Calculated properties

Ir(111) [Fm-3m]/SrZrN2(10-14) [R-3m] was studied in r2SCAN+rVV10, where its shortest distance across equals 2.10 Å and its interface dipole equals 3.08 eV.

TaNi3(001) [Pmmn]/Ag2ZnSiS4(010) [Pc] was studied in r2SCAN+rVV10, where its shortest distance across equals 2.18 Å and its interface dipole equals 0.08 eV.

Within r2SCAN+rVV10, Ca3V2O8(100) [C2/m]/SiO2(10-10) [P3221] is found to have a shortest distance across of 1.62 Å.

F-43m InP(100) on Fd-3m Si(100) was studied in r2SCAN+rVV10, where its shortest distance across equals 2.24 Å.

Within r2SCAN+rVV10, LaB6(111) [Pm-3m]/Tl2BeF4(100) [Pnma] is found to have a shortest distance across of 2.37 Å and an interface dipole of 0.473 eV.

YAg(110) [Pm-3m]/BaPdS2(110) [Cmcm] was studied in r2SCAN+rVV10, where its shortest distance across equals 2.45 Å and its interface dipole equals 0.65 eV.

Within r2SCAN+rVV10, PrCd(100) [Pm-3m]/HfO2(001) [P42/nmc] is found to have a shortest distance across of 2.32 Å and an interface dipole of -1.31 eV.

MgPd(100) [Pm-3m]/HfZrO4(001) [P21] [ferroelectric hafnia (100)] was studied in r2SCAN+rVV10, where its shortest distance across equals 2.01 Å and its interface dipole equals -0.81 eV.

Within r2SCAN+rVV10, I4/mmm WSi2(001) on R-3m BaTiF6(10-10) is found to have a shortest distance across of 1.75 Å and an interface dipole of 0.08 eV.

Within r2SCAN+rVV10, P4/mmm TiAl(110) on F-43m GaAs(100) is found to have a shortest distance across of 2.53 Å and an interface dipole of -1.60 eV.

Within r2SCAN+rVV10, TiRu(111) [Pm-3m]/CdS(0001)B [P63mc], coincidence cell 4 is found to have a shortest distance across of 2.34 Å and an interface dipole of -1.27 eV.

P63/mmc Hf(0001) on P-4m2 HgCdTe2(001) [zincblende (100)] was studied in r2SCAN+rVV10, where its shortest distance across equals 2.76 Å and its interface dipole equals 0.42 eV.